Ag2ZnSiTe4 (I-42m); r²SCAN+SOC (remark: The undoped crystal's own electrons and holes change the coefficient by 10 μV/K or more up to 10¹⁸ per cm³ at 600 K and up to 10¹⁹ at 900 K, and the second set's often at heavier doping and lower temperature too. Those values, of which some even have their sign reversed, hang on the gap, and on giving electrons and holes the same relaxation time. r2SCAN usually makes a gap too narrow. HSE06 gives these bands a gap of 0.75 eV); S_undoped(300 K): -318 μV/K; S_undoped(600 K): -207 μV/K; S_undoped(900 K): -145 μV/K
Sr2AuSb (Fm-3m); r²SCAN+SOC (remark: The undoped crystal's own electrons and holes change the coefficient by 10 μV/K or more up to 10¹⁸ per cm³ at 600 K and up to 10¹⁹ at 900 K, and the second set's often at heavier doping and lower temperature too. Those values hang on the gap, and on giving electrons and holes the same relaxation time. r2SCAN usually makes a gap too narrow. HSE06 gives these bands a gap of 0.70 eV); S_undoped(600 K): 67 μV/K; S_undoped(900 K): 52 μV/K
TaS4 (No. 15); r²SCAN+SOC (remark: The undoped crystal's own electrons and holes change the coefficient by 10 μV/K or more up to 10¹⁸ per cm³ at 600 K and up to 10¹⁹ at 900 K, and the second set's often at heavier doping and lower temperature too. Those values hang on the gap, and on giving electrons and holes the same relaxation time. r2SCAN usually makes a gap too narrow. HSE06 gives these bands a gap of 1.29 eV); intrinsic S(600 K) along the σ_max axis: 641 μV/K; intrinsic S(900 K) along the σ_max axis: 498 μV/K; Seebeck coefficient S of the undoped material at 600 K along the axis of second-highest conductivity: -697 μV/K; Seebeck coefficient S of the undoped material at 900 K along the axis of second-highest conductivity: -533 μV/K; 600 K undoped thermopower along the axis of third-highest σ: 179 μV/K; 900 K undoped thermopower along the axis of third-highest σ: 84 μV/K
BaBi2Se4 (No. 63); HSE06+SOC; Seebeck tensor component S_aa at 300 K without doping: -430 μV/K; Seebeck tensor component S_aa at 600 K without doping: -279 μV/K; Seebeck tensor component S_aa at 900 K without doping: -223 μV/K; S_b (undoped, 300 K): -398 μV/K; S_b (undoped, 600 K): -227 μV/K; S_b (undoped, 900 K): -156 μV/K
Ag2CuAsSe4 (No. 82); r²SCAN+SOC (remark: The undoped crystal's own electrons and holes change the coefficient by 10 μV/K or more up to 10¹⁹ per cm³ at 300 K, up to 10²⁰ at 600 K and up to 10²⁰ at 900 K, and the second set's often at heavier doping and lower temperature too. Those values, of which some even have their sign reversed, hang on the gap, and on giving electrons and holes the same relaxation time. r2SCAN can close a real gap. HSE06 gives these bands a gap of 0.41 eV); Seebeck tensor component S_aa at 300 K without doping: -40 μV/K; Seebeck tensor component S_aa at 600 K without doping: -32 μV/K; Seebeck tensor component S_aa at 900 K without doping: -18 μV/K; undoped c-axis Seebeck coefficient at 300 K: -64 μV/K; undoped c-axis Seebeck coefficient at 600 K: -8 μV/K; undoped c-axis Seebeck coefficient at 900 K: 41 μV/K
AuSeO3 (No. 2); r²SCAN+SOC (remark: The undoped crystal's own electrons and holes change the coefficient by 10 μV/K or more up to 10¹⁸ per cm³ at 900 K, and the second set's often at heavier doping and lower temperature too. Those values hang on the gap, and on giving electrons and holes the same relaxation time. r2SCAN usually makes a gap too narrow. HSE06 gives these bands a gap of 2.17 eV); intrinsic S(600 K) along the σ_max axis: -219 μV/K; intrinsic S(900 K) along the σ_max axis: -124 μV/K; Seebeck coefficient S of the undoped material at 600 K along the axis of second-highest conductivity: -3 μV/K; Seebeck coefficient S of the undoped material at 900 K along the axis of second-highest conductivity: -3 μV/K; 600 K undoped thermopower along the axis of third-highest σ: 61 μV/K; 900 K undoped thermopower along the axis of third-highest σ: 50 μV/K
B32 LiGa; HSE06+SOC; S_undoped(300 K): -2 μV/K; S_undoped(600 K): 1 μV/K; S_undoped(900 K): 1 μV/K
Tl4GeS4 (Cc); r²SCAN+SOC; S_undoped(900 K): -352 μV/K
AgAu3S2 (R-3m); r²SCAN+SOC; S_undoped(900 K): -576 μV/K
SrRh2Ga2 (Fddd); r²SCAN+SOC (remark: The undoped crystal's own electrons and holes change the coefficient by 10 μV/K or more up to 10¹⁹ per cm³ at 300 K, up to 10²⁰ at 600 K and up to 10²¹ at 900 K, and the second set's often at heavier doping and lower temperature too. Those values, of which some even have their sign reversed, hang on the gap, and on giving electrons and holes the same relaxation time. HSE06 gives these bands a gap of 0.05 eV); undoped c-axis Seebeck coefficient at 300 K: -126 μV/K; undoped c-axis Seebeck coefficient at 600 K: -97 μV/K; undoped c-axis Seebeck coefficient at 900 K: -78 μV/K
HoD3-type SmH3; HSE06; S_undoped(300 K): 100 μV/K; S_undoped(600 K): 58 μV/K; S_undoped(900 K): 42 μV/K
CuHgInTe3 (No. 8); r²SCAN+SOC (remark: The undoped crystal's own electrons and holes change the coefficient by 10 μV/K or more up to 10¹⁹ per cm³ at 300 K, up to 10¹⁹ at 600 K and up to 10²⁰ at 900 K, and the second set's often at heavier doping and lower temperature too. Those values, of which some even have their sign reversed, hang on the gap, and on giving electrons and holes the same relaxation time. r2SCAN usually makes a gap too narrow. HSE06 gives these bands a gap of 0.34 eV); intrinsic S(300 K) along the σ_max axis: -85 μV/K; intrinsic S(600 K) along the σ_max axis: -74 μV/K; intrinsic S(900 K) along the σ_max axis: -86 μV/K; Seebeck coefficient S of the undoped material at 300 K along the axis of second-highest conductivity: -38 μV/K; Seebeck coefficient S of the undoped material at 600 K along the axis of second-highest conductivity: -27 μV/K; Seebeck coefficient S of the undoped material at 900 K along the axis of second-highest conductivity: -41 μV/K
WC-type NbN (P-6m2); HSE06+SOC; S_undoped(300 K): 6 μV/K; S_undoped(600 K): 26 μV/K; S_undoped(900 K): 48 μV/K
Sn3S4 (R-3m); HSE06+SOC; Seebeck tensor component S_aa at 300 K without doping: 10 μV/K; Seebeck tensor component S_aa at 600 K without doping: 7 μV/K; Seebeck tensor component S_aa at 900 K without doping: 6 μV/K; undoped c-axis Seebeck coefficient at 300 K: 10 μV/K; undoped c-axis Seebeck coefficient at 600 K: 11 μV/K; undoped c-axis Seebeck coefficient at 900 K: 12 μV/K
BiScSe3 (No. 11); r²SCAN+SOC (remark: The undoped crystal's own electrons and holes change the coefficient by 10 μV/K or more up to 10¹⁸ per cm³ at 600 K and up to 10¹⁹ at 900 K, and the second set's often at heavier doping and lower temperature too. Those values hang on the gap, and on giving electrons and holes the same relaxation time. r2SCAN usually makes a gap too narrow. HSE06 gives these bands a gap of 0.84 eV); S_undoped(300 K): -31 μV/K
SrGaAs (Pnma); r²SCAN+SOC (remark: The undoped crystal's own electrons and holes change the coefficient by 10 μV/K or more up to 10²⁰ per cm³ at 300 K, up to 10²⁰ at 600 K and up to 10²⁰ at 900 K, and the second set's often at heavier doping and lower temperature too. Those values hang on the overlap, and on giving electrons and holes the same relaxation time. r2SCAN can close a real gap. HSE06 gives these bands no gap); undoped c-axis Seebeck coefficient at 300 K: 4 μV/K; undoped c-axis Seebeck coefficient at 600 K: -39 μV/K; undoped c-axis Seebeck coefficient at 900 K: -62 μV/K